Computed values

| formula | symmetry | method | ratio of POP to total scattering rate for holes in the pristine crystal at T = 600 K [%] | thermoelectric power factor (PF) anisotropy ratio, best/worst axis, with hole doping optimized for the best axis (AMSET, T = 600 K) | AMSET best-axis power factor S²σ at optimal hole doping at 600 K [μW/(cm K²)] | σ (p = 10¹⁹ cm⁻³, 600 K, AMSET) [S/cm] | μ_h (p = 10¹⁹ cm⁻³, 600 K, AMSET) [cm²/(V s)] |
|---|---|---|---|---|---|---|---|
| Cd1 P2 | I4₁22 | AMSET without the carriers' screening of phonons (r2SCAN's bands fitted to HSE06's, with spin-orbit coupling) | 99 | 1.7 | 33.9 | 53 | 33 |
| K2PtO2 | Immm | AMSET without the carriers' screening of phonons (r2SCAN's bands fitted to HSE06's, with spin-orbit coupling) | 97 | 95.9 | 9.2 | 2 | 1 |